Computed values

We ran DFT (r2SCAN) on Sr2Ca6Pd (space group Fm-3m) and found that its imaginary dielectric function ε2 (interband only) at 3 eV is 2.4 and its imaginary dielectric function ε2 (interband only) at 5 eV is 2.2. We ran DFT (r2SCAN) on MoTi4V2 (space group R-3m, #166) and found that its imaginary dielectric function ε2 (interband only) at 3 eV is 18 and its imaginary dielectric function ε2 (interband only) at 5 eV is 9.1. When Sc3Pd4Ge4 (space group Immm) is calculated with DFT (r2SCAN), the imaginary dielectric function ε2 (interband only) at 0.5 eV is 27, the imaginary dielectric function ε2 (interband only) at 0.75 eV is 20, the imaginary dielectric function ε2 (interband only) at 1 eV is 15, the imaginary dielectric function ε2 (interband only) at 1.25 eV is 23, the imaginary dielectric function ε2 (interband only) at 1.5 eV is 25 and the imaginary dielectric function ε2 (interband only) at 2 eV is 21. When Bi2Sn2Te5 (space group P-3m1) is calculated with r²SCAN+rVV10, the imaginary dielectric function ε2 (interband only) at 0.5 eV is 26, the imaginary dielectric function ε2 (interband only) at 0.75 eV is 27, the imaginary dielectric function ε2 (interband only) at 1 eV is 29, the imaginary dielectric function ε2 (interband only) at 1.25 eV is 33, the imaginary dielectric function ε2 (interband only) at 1.5 eV is 34 and the imaginary dielectric function ε2 (interband only) at 2 eV is 37. We ran DFT (r2SCAN) on AgLa3Ni8 (space group R3m, #160) and found that its imaginary dielectric function ε2 (interband only) at 3 eV is 15 and its imaginary dielectric function ε2 (interband only) at 5 eV is 8.7. When Al2Cu8Zn (space group P-1, #2) is calculated with DFT (r2SCAN), the imaginary dielectric function ε2 (interband only) at 3 eV is 12 and the imaginary dielectric function ε2 (interband only) at 5 eV is 6.5. We ran DFT (r2SCAN) on Ir3PdSn4 (space group P2/m, #10) and found that its imaginary dielectric function ε2 (interband only) at 0.5 eV is 45, its imaginary dielectric function ε2 (interband only) at 0.75 eV is 21, its imaginary dielectric function ε2 (interband only) at 1 eV is 15, its imaginary dielectric function ε2 (interband only) at 1.25 eV is 18, its imaginary dielectric function ε2 (interband only) at 1.5 eV is 22 and its imaginary dielectric function ε2 (interband only) at 2 eV is 16. We ran DFT (r2SCAN) on SrCu2Ga3 (space group P6/mmm) and found that its imaginary dielectric function ε2 (interband only) at 0.5 eV is 19, its imaginary dielectric function ε2 (interband only) at 0.75 eV is 14, its imaginary dielectric function ε2 (interband only) at 1 eV is 30, its imaginary dielectric function ε2 (interband only) at 1.25 eV is 48, its imaginary dielectric function ε2 (interband only) at 1.5 eV is 34 and its imaginary dielectric function ε2 (interband only) at 2 eV is 14. When SrY2Ga6 (space group P6/mmm) is calculated with DFT (r2SCAN), the imaginary dielectric function ε2 (interband only) at 0.5 eV is 29, the imaginary dielectric function ε2 (interband only) at 0.75 eV is 17, the imaginary dielectric function ε2 (interband only) at 1 eV is 18, the imaginary dielectric function ε2 (interband only) at 1.25 eV is 14, the imaginary dielectric function ε2 (interband only) at 1.5 eV is 15 and the imaginary dielectric function ε2 (interband only) at 2 eV is 15. We ran DFT (r2SCAN) on MgS4Zr2 (space group P2/m, #10) and found that its imaginary dielectric function ε2 (interband only) at 0.5 eV is 19, its imaginary dielectric function ε2 (interband only) at 0.75 eV is 5.0, its imaginary dielectric function ε2 (interband only) at 1 eV is 2.6, its imaginary dielectric function ε2 (interband only) at 1.25 eV is 1.6, its imaginary dielectric function ε2 (interband only) at 1.5 eV is 1.0 and its imaginary dielectric function ε2 (interband only) at 2 eV is 0.51. When AgAu2InMg2Y3 (space group Amm2, #38) is calculated with DFT (r2SCAN), the imaginary dielectric function ε2 (interband only) at 0.5 eV is 44, the imaginary dielectric function ε2 (interband only) at 0.75 eV is 36, the imaginary dielectric function ε2 (interband only) at 1 eV is 31, the imaginary dielectric function ε2 (interband only) at 1.25 eV is 29, the imaginary dielectric function ε2 (interband only) at 1.5 eV is 23 and the imaginary dielectric function ε2 (interband only) at 2 eV is 19. We ran DFT (r2SCAN) on Ni5Zn3 (space group Cmmm) and found that its imaginary dielectric function ε2 (interband only) at 3 eV is 8.9 and its imaginary dielectric function ε2 (interband only) at 5 eV is 8.3. We ran r²SCAN+rVV10 on ordered HfTe1.5Se0.5 (space group P-3m1, #164) and found that its imaginary dielectric function ε2 (interband only) at 3 eV is 5.0 and its imaginary dielectric function ε2 (interband only) at 5 eV is 10. When Zr2P3S (space group P4mm) is calculated with DFT (r2SCAN), the imaginary dielectric function ε2 (interband only) at 0.5 eV is 8.6, the imaginary dielectric function ε2 (interband only) at 0.75 eV is 7.8, the imaginary dielectric function ε2 (interband only) at 1 eV is 11, the imaginary dielectric function ε2 (interband only) at 1.25 eV is 13, the imaginary dielectric function ε2 (interband only) at 1.5 eV is 15 and the imaginary dielectric function ε2 (interband only) at 2 eV is 23. We ran DFT (r2SCAN) on Ba2Pd6PtSi (space group C2/m, #12) and found that its imaginary dielectric function ε2 (interband only) at 0.5 eV is 36, its imaginary dielectric function ε2 (interband only) at 0.75 eV is 30, its imaginary dielectric function ε2 (interband only) at 1 eV is 22, its imaginary dielectric function ε2 (interband only) at 1.25 eV is 21, its imaginary dielectric function ε2 (interband only) at 1.5 eV is 23 and its imaginary dielectric function ε2 (interband only) at 2 eV is 21. We ran DFT (r2SCAN) on Ca4Rh2Zn3 (space group C2/m) and found that its imaginary dielectric function ε2 (interband only) at 3 eV is 7.3 and its imaginary dielectric function ε2 (interband only) at 5 eV is 3.8. When ordered Zr0.2Ti0.8Ir (space group P4/mmm, #123) is calculated with DFT (r2SCAN), the imaginary dielectric function ε2 (interband only) at 0.5 eV is 77, the imaginary dielectric function ε2 (interband only) at 0.75 eV is 34, the imaginary dielectric function ε2 (interband only) at 1 eV is 21, the imaginary dielectric function ε2 (interband only) at 1.25 eV is 22, the imaginary dielectric function ε2 (interband only) at 1.5 eV is 21 and the imaginary dielectric function ε2 (interband only) at 2 eV is 28. We ran DFT (r2SCAN) on AlCo2Pt2Ti2Zn (space group P-4m2, #115) and found that its imaginary dielectric function ε2 (interband only) at 3 eV is 21 and its imaginary dielectric function ε2 (interband only) at 5 eV is 9.2. We ran DFT (r2SCAN) on Al2LaPd2 (space group I4/mmm, #139) and found that its imaginary dielectric function ε2 (interband only) at 0.5 eV is 88, its imaginary dielectric function ε2 (interband only) at 0.75 eV is 66, its imaginary dielectric function ε2 (interband only) at 1 eV is 26, its imaginary dielectric function ε2 (interband only) at 1.25 eV is 12, its imaginary dielectric function ε2 (interband only) at 1.5 eV is 7.3 and its imaginary dielectric function ε2 (interband only) at 2 eV is 7.7. We ran DFT (r2SCAN) on Ge2LaRh3 (space group Imma, #74) and found that its imaginary dielectric function ε2 (interband only) at 3 eV is 12 and its imaginary dielectric function ε2 (interband only) at 5 eV is 8.7. We ran DFT (r2SCAN) on Ag2Ca3Zn (space group P4/mmm, #123) and found that its imaginary dielectric function ε2 (interband only) at 3 eV is 5.7 and its imaginary dielectric function ε2 (interband only) at 5 eV is 3.0. We ran DFT (r2SCAN) on C2GaInTi4 (space group P-6m2, #187) and found that its imaginary dielectric function ε2 (interband only) at 3 eV is 15 and its imaginary dielectric function ε2 (interband only) at 5 eV is 11. We ran DFT (r2SCAN) on AuPd5Sc4 (space group C2/m, #12) and found that its imaginary dielectric function ε2 (interband only) at 3 eV is 9.2 and its imaginary dielectric function ε2 (interband only) at 5 eV is 11. We ran DFT (r2SCAN) on CuPd2Ti (space group Pmmn, #59) and found that its imaginary dielectric function ε2 (interband only) at 0.5 eV is 42, its imaginary dielectric function ε2 (interband only) at 0.75 eV is 28, its imaginary dielectric function ε2 (interband only) at 1 eV is 22, its imaginary dielectric function ε2 (interband only) at 1.25 eV is 21, its imaginary dielectric function ε2 (interband only) at 1.5 eV is 27 and its imaginary dielectric function ε2 (interband only) at 2 eV is 28.